| Crystal | Space group | Method | Result |
|---|---|---|---|
| LaNb8O14 | Pbam | r2SCAN meta-GGA | energy above the convex hull 14 meV per atom; atomisation energy per atom 6.92 eV atom⁻¹; total density of states (TDOS) at EF 0.16 per eV per atom; bare linear specific-heat coefficient γb 8.7 mJ/(mol K²); mass density 6.51 g/cc |
| Sc2BaSb2O | P4/mmm | r2SCAN+rVV10 | energy above the convex hull 20 meV per atom; atomisation energy per atom 5.12 eV atom⁻¹; total density of states (TDOS) at EF 0.15 per eV per atom; bare linear specific-heat coefficient γb 2.10 mJ/(mol K²); mass density 5.44 g/cc; ΔEf with SOC -1.938 eV atom⁻¹ |
| Fe2CrMgB4 | Pmmm | r2SCAN meta-GGA | energy above the convex hull 36 meV per atom; atomisation energy per atom 5.15 eV atom⁻¹; total density of states (TDOS) at EF 0.21 per eV per atom; bare linear specific-heat coefficient γb 4.00 mJ/(mol K²); mass density 5.28 g/cc |
| AlCoFe2C | P4/mmm | PBEsol+DMFT | Sommerfeld constant 29.100 mJ/(mol K²) |
| TaHf2Ge6 | C222 | r2SCAN meta-GGA | energy above the convex hull 56 meV per atom; atomisation energy per atom 5.24 eV atom⁻¹; total density of states (TDOS) at EF 0.26 per eV per atom; bare linear specific-heat coefficient γb 5.58 mJ/(mol K²); mass density 10.58 g/cc; ΔEf with SOC -0.355 eV atom⁻¹ |
| AlGaIrCa | Cmc21 | r2SCAN meta-GGA | energy above the convex hull 71 meV per atom; atomisation energy per atom 4.62 eV atom⁻¹; total density of states (TDOS) at EF 0.46 per eV per atom; bare linear specific-heat coefficient γb 4.36 mJ/(mol K²); mass density 6.93 g/cc; ΔEf with SOC -0.705 eV atom⁻¹ |
| GaMnMg | P21/m | r2SCAN meta-GGA | energy above the convex hull 24 meV per atom; atomisation energy per atom 2.75 eV atom⁻¹; total density of states (TDOS) at EF 0.29 per eV per atom; bare linear specific-heat coefficient γb 2.04 mJ/(mol K²); mass density 4.80 g/cc |
| ZnCa3Sr4 | P4/mmm | r2SCAN meta-GGA | energy above the convex hull 43 meV per atom; atomisation energy per atom 1.89 eV atom⁻¹; total density of states (TDOS) at EF 1.17 per eV per atom; bare linear specific-heat coefficient γb 22.00 mJ/(mol K²); mass density 2.52 g/cc |
| SrGeF | R-3m | r2SCAN meta-GGA | CV at 50 K 19.8 J/(mol K); CV at 100 K 45.9 J/(mol K); CV at 200 K 65.1 J/(mol K); CV at 298 K 70.2 J/(mol K); CV at 600 K 73.5 J/(mol K); CV at 1000 K 74.4 J/(mol K) |
| Sc2MoIr5B2 | P4/mbm | r2SCAN meta-GGA | energy above the convex hull 87 meV per atom; atomisation energy per atom 6.88 eV atom⁻¹; total density of states (TDOS) at EF 0.45 per eV per atom; bare linear specific-heat coefficient γb 10.6 mJ/(mol K²); mass density 14.07 g/cc; ΔEf with SOC -0.696 eV atom⁻¹ |
| TiCoAl5 | P4/mmm | PBEsol+DMFT | Sommerfeld constant 7.126 mJ/(mol K²) |
| Au2Nb | P6/mmm | r2SCAN meta-GGA | CV at 50 K 30.0 J/(mol K); CV at 100 K 56.1 J/(mol K); CV at 200 K 69.3 J/(mol K); CV at 298 K 72.3 J/(mol K); CV at 600 K 74.1 J/(mol K); CV at 1000 K 74.7 J/(mol K) |
| Ti6VSb2 | P-62m | r2SCAN meta-GGA | energy above the convex hull 63 meV per atom; atomisation energy per atom 4.54 eV atom⁻¹; total density of states (TDOS) at EF 0.79 per eV per atom; bare linear specific-heat coefficient γb 16.83 mJ/(mol K²); mass density 5.97 g/cc; ΔEf with SOC -0.331 eV atom⁻¹ |
| Ti3ZrN | Pm-3m | r2SCAN meta-GGA | energy above the convex hull 137 meV per atom; atomisation energy per atom 5.66 eV atom⁻¹; total density of states (TDOS) at EF 0.85 per eV per atom; bare linear specific-heat coefficient γb 10.00 mJ/(mol K²); mass density 5.43 g/cc |
| V3Ba5O12F apatite | - | r2SCAN meta-GGA | CV at 50 K 122 J/(mol K); CV at 100 K 237 J/(mol K); CV at 200 K 355 J/(mol K); CV at 298 K 414 J/(mol K); CV at 600 K 485 J/(mol K); CV at 1000 K 508 J/(mol K) |
| Ca4AsPO | I4mm | r2SCAN meta-GGA | CV at 50 K 42.0 J/(mol K); CV at 100 K 98.7 J/(mol K); CV at 200 K 144.2 J/(mol K); CV at 298 K 158.9 J/(mol K); CV at 600 K 170.1 J/(mol K); CV at 1000 K 172.9 J/(mol K) |